chalcopyrite-type zinc germanium diphosphide, start: r²SCAN / GW (G₀W₀@r2SCAN) / calculated electronic band gap: 1.98 eV; vs experimental value: band gap = 2.2 eV
Ba2MnHfSe5 (space group Cmc21), 300 K / r2SCAN+rVV10 / median v_g of heat-carrying phonons along the κ_max direction: 1.4 km/s / median relaxation time of heat-carrying phonons along the highest-κ direction: 9.0 ps
Sr2CaIn2Bi4 (space group C2/m) / r2SCAN+rVV10 / C11: 54.5 GPa / C12: 25.3 GPa / C13: 18.7 GPa / C22: 49.7 GPa / C23: 31.4 GPa / C33: 26.5 GPa
Au2ZnGeTe2Se2 (space group P1) / DFT (LDA) / volume: 24.6 Å³ per atom
TiTa5C4 (space group C2/m), (001) face, terminated by Ta over C and Ta / DFT-r2SCAN / work function: 4.28 eV
Fr2ZrTe3 (space group Cmcm) / r2SCAN+rVV10 / distance to the convex hull: 0.0 meV/atom / density: 5.57 g/cm^3 / ΔE_f with SOC: -1.225 eV per atom
AuNb(PO4)2 (space group C2/m) / r2SCAN+SOC (remark: The undoped crystal's own electrons and holes change the coefficient by 10 μV/K or more up to 10¹⁹ per cm³ at 900 K, and the second set's often at heavier doping and lower temperature too. Those values hang on the gap, and on giving electrons and holes the same relaxation time. r2SCAN usually makes a gap too narrow. HSE06 gives these bands a gap of 2.25 eV; The holes are so heavy that they may hop rather than move in bands, which the calculation assumes) / intrinsic carrier concentration at 900 K: 2.1e+17 cm⁻³
BiAl(BO3)2 (space group P63/m) / DFT-r2SCAN / bulk modulus K: 171 GPa
Cu2ScO4 (space group I41/a) / r2SCAN and PBEsol+U / static dielectric constant: 17.2
Ni2B(110)/LuNbO4(010) junction / r2SCAN+rVV10 / shortest interatomic distance across the interface: 1.88 Å / dipole-induced potential shift at the interface: 0.443 eV
AgHgTeI (space group R3m) / r2SCAN+rVV10 / N(E_F) including spin-orbit coupling: 0.002 per eV per atom
La2GeSi3 (space group Imm2) / DFT-r2SCAN / color coordinate L*: 78 / CIE 1976 a* coordinate: 1 / CIELAB b*: 6 / CIELAB chroma: 6
Bi(0001)/Au(111) junction / r2SCAN+rVV10 / work per unit area to separate the interface into two free surfaces: 1.08 J/m2 / shortest interatomic distance across the interface: 2.79 Å / ΔΦ (Bi relative to Au): -1.28 eV
MnIrO4 (space group I41md) / DFT-HSE06 / calculated direct band gap: 1.54 eV
BaRu2Ga3 (space group Cmcm) / DFT-r2SCAN / d ln μ/d ln V of the magnetic moment μ: 11.9 / K: 94.4 GPa
TaMnGe (space group P-62m), (11-21) surface, ending in MnGe over Ta / DFT-r2SCAN / work function: 4.48 eV
L21 Co2FeGe / Meep, on r2SCAN / wire grid polarizer contrast ratio at 193 nm: 26.8 dB / WGP transmittance at 193 nm: 29 %
AgBi (space group Pmma) / mBEEF (remark: doubtful: it includes the strain energy of another functional's geometry) / formation energy per atom: 0.07 eV per atom
IrPS (space group P213), S-site Br (Br(S)) / r2SCAN with HSE06 band edges (remark: further charges may be stable) / charge-state transition level (+/0) referenced to the VBM: 2.26 eV / donor ionization energy (+/0): 0.45 eV
Y3CoGa5 (space group P-62m) / DFT-r2SCAN / density of electronic states at ε_F: 0.33 per eV per atom
V5MoRu4 (space group P4/mmm) / DFT-PBEsol (remark: without LO-TO splitting) / highest Γ-point phonon frequency: 302 cm^-1
In2BAl5N8 (space group Cm) / DFT-PBEsol / formation energy per atom: -0.87 eV per atom
BaZnCl4 (space group Pbcn) / r2SCAN and r2SCAN+rVV10 / optical dielectric constant: 2.92 / ionic dielectric constant ε_ion: 4.91 / index of refraction (n): 1.71 / birefringence Δn: 0.017 / reflectance R (hν < E_g): 0.069 / optical polarizability: 15.6 Å³ per formula unit
single-layer HfSe2/NbC(100) / r2SCAN+rVV10 / work of separation without relaxation: 0.838 J/m2 / sheet-to-surface distance: 2.884 Å / contact work function: 3.732 eV / vacuum level (VL) shift due to the added sheet: 1.097 eV
TaHTeSe (space group R3m) / r2SCAN+rVV10 / ⟨V_Bader⟩(Ta): 12.7 Å3 / ⟨V_Bader⟩(H): 4.8 Å3 / ⟨V_Bader⟩(Te): 30.6 Å3 / ⟨V_Bader⟩(Se): 27.0 Å3
LaCrFe11 (space group Imm2) / DFT-r2SCAN / magnitude of the Cr quadrupole coupling constant: 10.3 MHz / frequency of the uppermost Cr NQR line: 5.65 MHz
Fe2SiO4 (space group Pnma) / r2SCAN+U / average second-order on-site IFC of Fe atoms: 156 N/m / average second-order on-site IFC of Si atoms: 708 N/m / average second-order on-site IFC of O atoms: 270 N/m
Co2CdGe2 (space group P-3m1) / DFT-HSE06 / calculated electronic band gap: 0.00 eV
Mg2Co5NiB2 (space group P4/mbm) / r2SCAN+SOC / spin magnetisation: 0.46 T
ordered BeGe0.5Si0.5P2 (space group I-4), Si-site As (As(Si)) / r2SCAN with HSE06 band edges / number of unpaired electrons per defect of charge +1: 0.00 / number of unpaired electrons per defect of charge 0: 1
KTbCr2O8 (space group P212121) / DFT-r2SCAN / formation energy per atom: -2.43 eV per atom
Sr8Pt2Au3 (space group Cmmm) / DFT-r2SCAN / reflectance (λ = 450 nm): 40 % / reflectance (λ = 550 nm): 57 % / reflectance (λ = 633 nm): 65 % / reflectance (λ = 650 nm): 66 %